DFT results

| Formula | Space group | Theory | Result |
|---|---|---|---|
| MnTl₂Cs₂Cl₆ | C2/m | r2SCAN+U+rVV10 | principal EFG component Vzz at the Mn site -0.35 ×10²¹ V/m²; electric field gradient asymmetry η at the manganese nucleus 0.35; abs(CQ) for Mn 2.76 MHz; highest zero-field quadrupole resonance frequency of the Mn nuclei 0.808 MHz |
| Ti₃ZrGe₂ | I4mm | r²SCAN | principal EFG component Vzz at the Zr site -5.41 ×10²¹ V/m²; electric field gradient asymmetry η at the zirconium nucleus 0.00; abs(CQ) for Zr 23.0 MHz; highest zero-field quadrupole resonance frequency of the Zr nuclei 6.90 MHz |